First-principles data

DFT-r2SCAN run on AgScS2 [R-3m] finished: density = 4.63 g cm⁻³, energy relative to the most stable decomposition products = 31 meV atom⁻¹
DFT-PBEsol run on SnP [Pmma] finished: formation energy per atom = 0.08 eV/atom
DFT-PBEsol run on TiTaCN [P4/mmm], on the lattice of HfTaCN finished: density of states N(E) averaged over approximately EF ± 0.2 eV = 0.403 states/eV per atom, mean Fermi speed = 7.053 10⁵ m/s
PET-OMat-S (machine-learned potential) run on B3P2Sb [I-4m2] finished: average volume per atom = 13.8 Å³ per atom
DFT-PBE run on body-centered cubic Na, +3.38% shear strain between [110] and [001] finished: density of states N(E) averaged over approximately EF ± 0.2 eV = 0.458 states/eV per atom, mean Fermi speed = 10.73 10⁵ m/s, polarization-averaged intraband plasma energy = 6.051 eV, orientationally averaged ρλ figure of merit = 13.92 10⁻¹⁶ Ω m², elastic strain energy = 0.492 meV atom⁻¹, shear stress = 0.171 GPa; vs experiment: unstrained Na (bcc, Im-3m): plasma energy 5.71 eV (optical)
r2SCAN+rVV10 run on TlIn5S6 [P21/m] finished: lowest optical phonon frequency = 21 1/cm, highest optical phonon frequency for q → 0 including the nonanalytic term = 331 1/cm
the study of doping limits (r2SCAN, against HSE06's band edges) run on Ca2H3Br [P-3m1] finished: p-type pinning energy relative to the VBM = 1.12 eV, n-type doping limit below the conduction band minimum = 0.46 eV, doping limit (lesser of n-type and p-type) = 0.46 eV
PET-OMat-S (machine-learned potential) run on theta-TaN [P-6m2], +2.25% uniaxial strain along [1-100], other dimensions held finished: lowest zone-center optical phonon frequency (negative if imaginary) = 472.6 1/cm
PET-OMat-S (machine-learned potential) run on PtNiGe [Pm], -0.8% biaxial strain in the (010) plane finished: elastic strain energy = 0.506 meV atom⁻¹, avg. in-plane stress (+ = tension) = -0.785 GPa
r2SCAN+rVV10, from the optical spectrum run on K2IrC2 [P-3m1] finished: intraband plasma frequency = 4.66 eV
DFT-PBEsol run on NaCo2O4 [P21/m] finished: theoretical band-gap energy = 0.00 eV
DFT-PBEsol run on ZrW2 [Fd-3m] finished: lowest zone-center optical phonon frequency (negative if imaginary) = 134.7 1/cm, electron-phonon coupling constant λ = 0.217, conduction-electron mean free path at 300 K = 14.01 nm